Computed values

r2SCAN meta-GGA gives the strontium calcium zinc nitride SrCaZnN2 (I4mm) an electron effective mass m_n* (density of states) of 1.3 m₀, an effective density of states at the conduction band edge at 300 K of 3.7e+19 cm^-3, an energy separation to the next conduction band of 1.39 eV, an effective hole mass of 1.1 m₀, a m_dh* of 3.0 m₀ and a VB effective density of states at 300 K of 1.3e+20 cm^-3. r2SCAN+U gives the nickel americium oxide Ni4AmO8 (C2/m) an electron effective mass m_n* (density of states) of 2.3 m₀, an effective density of states at the conduction band edge at 300 K of 9e+19 cm^-3, a CB1–CB2 separation within the CBM spin channel of 0.18 eV, an energy of the opposite-spin conduction band minimum above the CBM of 0.50 eV, an effective hole mass of 2.5 m₀ and a m_dh* of 1.6 m₀. r2SCAN meta-GGA gives Rb2ZnGe2O6 (C2221) an electron effective mass m_n* (density of states) of 0.40 m₀, an effective density of states at the conduction band edge at 300 K of 6.4e+18 cm^-3, an energy separation to the next conduction band of 1.38 eV, an effective hole mass of 5.8 m₀, a m_dh* of 5.3 m₀ and a VB effective density of states at 300 K of 3e+20 cm^-3. r2SCAN meta-GGA predicts that Ag3VCl2F6 (C2/m) has an electron effective mass m_n* (density of states) of 18 m₀, an effective density of states at the conduction band edge at 300 K of 1.9e+21 cm^-3, an energy separation to the next conduction band of 0.00 eV, an effective hole mass of 1.2 m₀, a m_dh* of 1.2 m₀ and a VB effective density of states at 300 K of 3.3e+19 cm^-3. r2SCAN+rVV10 predicts that Y2I3 (C2/m) has an electron effective mass m_n* (density of states) of 1.9 m₀, an effective density of states at the conduction band edge at 300 K of 6.7e+19 cm^-3, an energy separation to the next conduction band of 0.31 eV, an effective hole mass of 5.3 m₀, a m_dh* of 7.3 m₀ and a VB effective density of states at 300 K of 5e+20 cm^-3. r2SCAN+rVV10 predicts that CH2N6O2 (P-1) has an electron effective mass m_n* (density of states) of 7.4 m₀, an effective density of states at the conduction band edge at 300 K of 5e+20 cm^-3, an energy separation to the next conduction band of 0.05 eV, an effective hole mass of 45 m₀, a m_dh* of 20 m₀ and a VB effective density of states at 300 K of 2.3e+21 cm^-3. r2SCAN+U gives the rubidium potassium tungsten fluoride Rb2KWF6 (Fm-3m) an electron effective mass m_n* (density of states) of 0.33 m₀, an effective density of states at the conduction band edge at 300 K of 4.7e+18 cm^-3, a CB1–CB2 separation within the CBM spin channel of 2.51 eV, an energy of the opposite-spin conduction band minimum above the CBM of 0.27 eV, an effective hole mass of 20 m₀ and a m_dh* of 24 m₀. r2SCAN meta-GGA predicts that the barium zirconium titanium oxide Ba4Zr3TiO12 (I4mm) has an electron effective mass m_n* (density of states) of 1.3 m₀, an effective density of states at the conduction band edge at 300 K of 3.9e+19 cm^-3, an energy separation to the next conduction band of 0.02 eV, an effective hole mass of 2.2 m₀, a m_dh* of 4.4 m₀ and a VB effective density of states at 300 K of 2.3e+20 cm^-3. r2SCAN meta-GGA gives the silver aluminum sulfide AgAl5S8 (F-43m) an electron effective mass m_n* (density of states) of 0.28 m₀, an effective density of states at the conduction band edge at 300 K of 3.8e+18 cm^-3, an energy separation to the next conduction band of 0.09 eV, an effective hole mass of 1.5 m₀, a m_dh* of 7.9 m₀ and a VB effective density of states at 300 K of 5.6e+20 cm^-3. r2SCAN+rVV10 gives the francium rubidium niobium telluride Fr2RbNbTe4 (I-42m) an electron effective mass m_n* (density of states) of 1.1 m₀, an effective density of states at the conduction band edge at 300 K of 2.9e+19 cm^-3, an energy separation to the next conduction band of 0.01 eV, an effective hole mass of 1.2 m₀, a m_dh* of 2.0 m₀ and a VB effective density of states at 300 K of 7e+19 cm^-3. r2SCAN meta-GGA predicts that Ba4ZrRu3O12 (R-3m) has an electron effective mass m_n* (density of states) of 5.8 m₀, an effective density of states at the conduction band edge at 300 K of 3.5e+20 cm^-3, a CB1–CB2 separation within the CBM spin channel of 0.00 eV, an effective hole mass of 8.2 m₀, a m_dh* of 8.9 m₀ and a VB effective density of states at 300 K of 6.7e+20 cm^-3. r2SCAN+U gives InNiTeO6 (P4_2nm) an electron effective mass m_n* (density of states) of 5.9 m₀, an effective density of states at the conduction band edge at 300 K of 3.6e+20 cm^-3, a CB1–CB2 separation within the CBM spin channel of 0.00 eV, an effective hole mass of 2.0 m₀, a m_dh* of 1.9 m₀ and a VB effective density of states at 300 K of 6.7e+19 cm^-3. r2SCAN+rVV10 gives the cesium thallium niobium chloride CsTlNbCl6 (C2/c) an electron effective mass m_n* (density of states) of 7.9 m₀, an effective density of states at the conduction band edge at 300 K of 5.5e+20 cm^-3, a CB1–CB2 separation within the CBM spin channel of 0.00 eV, an energy of the opposite-spin conduction band minimum above the CBM of 0.45 eV, an effective hole mass of 5.1 m₀ and a m_dh* of 3.2 m₀. r2SCAN+U gives the magnesium iron niobium oxide Mg2FeNb2O8 (C2/c) an electron effective mass m_n* (density of states) of 4.7 m₀, an effective density of states at the conduction band edge at 300 K of 2.5e+20 cm^-3, a CB1–CB2 separation within the CBM spin channel of 0.00 eV, an energy of the opposite-spin conduction band minimum above the CBM of 0.17 eV, an effective hole mass of 28 m₀ and a m_dh* of 9.9 m₀. r2SCAN+U gives the calcium aluminum molybdenum oxide Ca2AlMoO5 (Cc) an electron effective mass m_n* (density of states) of 0.51 m₀, an effective density of states at the conduction band edge at 300 K of 9.1e+18 cm^-3, a CB1–CB2 separation within the CBM spin channel of 1.11 eV, an effective hole mass of 5.3 m₀, a m_dh* of 7.6 m₀ and a VB effective density of states at 300 K of 5.2e+20 cm^-3. r2SCAN meta-GGA predicts that the sodium barium palladium fluoride NaBaPdF6 (C2) has an electron effective mass m_n* (density of states) of 14 m₀, an effective density of states at the conduction band edge at 300 K of 1.2e+21 cm^-3, a CB1–CB2 separation within the CBM spin channel of 3.71 eV, an energy of the opposite-spin conduction band minimum above the CBM of 0.47 eV, an effective hole mass of 21 m₀ and a m_dh* of 12 m₀.